DFT results

formula & space group & functional & remark & net magnetisation [μB per formula unit] \\
\hline
RbPtTl3Pb & Pmm2 & HSE06 & - & 0.00 \\
B2 NiMn & - & LDA & - & 4.17 \\
Fe-Rh-Ga compound FeRh$_{2}$Ga & P4/mmm & PBEsol & other calculations of this phase find no net moment & 4.20 \\
ThSbS & P4/nmm & r²SCAN & - & 0.00 \\
FeF$_{3}$ (ferric fluoride) & R$\bar{3}$ & r2SCAN+U & - & 0.00 \\
LiTi$_{2}$Cl$_{6}$ (lithium titanium chloride) & P$\bar{3}$1m & rev-vdW-DF2 & the magnetic order is undecided & 3.00 \\
CsPbAsO$_{4}$ & C2 & r²SCAN & - & 0.00 \\
CuFe$_{2}$O$_{4}$ (cupric ferrite) & P2$_{1}$/m & r²SCAN & - & 1.00 \\
Mn$_{5}$Ge (manganese germanide) & P$\bar{3}$m1 & r2SCAN+SOC & - & 18.48 \\
VNiSi (vanadium nickel silicide) & F$\bar{4}$3m & PBE & another spin order may be lower & 0.91 \\
HfTi$_{3}$O$_{8}$ (hafnium titanium oxide) & Ia$\bar{3}$ & HSE06 & - & 0.00 \\
Na$_{2}$LiNi$_{3}$O$_{6}$ (sodium lithium nickel oxide) & P$\bar{1}$ & PBE & other calculations of this phase find no net moment & 3.0 \\
Pa2GeSbH2 & P-3m1 & r²SCAN & - & 0.00 \\
Nb2Mn4GeSi & P4/mmm & LDA & - & 0.00 \\
La$_{8}$Co$_{4}$O$_{17}$ (lanthanum cobalt oxide) & C2 & PBE+U & another spin order may be lower & 10.00 \\
InCr$_{2}$BS$_{6}$ & Pnma & r2SCAN+rVV10 & the magnetic order is undecided & 6.0 \\
RbCu$_{2}$I$_{2}$Br & Imm2 & r2SCAN+rVV10 & - & 0.00 \\
Hf$_{5}$Ga$_{2}$C$_{3}$ (hafnium gallium carbide) & R$\bar{3}$m & r²SCAN & - & 0.00 \\
Mg$_{5}$VO$_{6}$ (magnesium vanadium oxide) & C2/m & LDA & other calculations of this phase find no net moment & 3.0 \\
TiV$_{3}$O$_{8}$ (titanium vanadium oxide) & Pm & PBEsol & another spin order may be lower & 3.00 \\
V$_{2}$Se$_{2}$Te & R3m & rev-vdW-DF2 & another spin order may be lower & 3.86 \\
CrSb$_{2}$ (chromium diantimonide) & Fdd2 & PBE & - & 0.00 \\
Hf-V-W compound HfVW & Imma & r²SCAN & - & 0.00 \\
Cs$_{2}$PdSb$_{2}$ (cesium palladium antimonide) & I4/m & r²SCAN & - & 0.00 \\
CuOF & Pna21 & r²SCAN & - & 0.50 \\
Co$_{3}$AlSi$_{5}$ (cobalt aluminum silicide) & Imm2 & r²SCAN & - & 0.00 \\
B$_{3}$PS$_{3}$ & C222$_{1}$ & r²SCAN & - & 0.00 \\
double perovskite Ca$_{2}$CrReO$_{6}$ & - & r2SCAN+U & - & 1.0 \\
Ag3CdI3 & C2/m & r2SCAN+rVV10 & - & 0.00 \\
CsLiSe & P4/nmm & HSEsol & - & 0.00 \\
rhodochrosite (manganous carbonate) & - & AM05 & in its own antiferromagnetic order & 0.00 \\
CoRuB$_{2}$ (cobalt ruthenium boride) & Cmcm & r²SCAN & - & 0.00 \\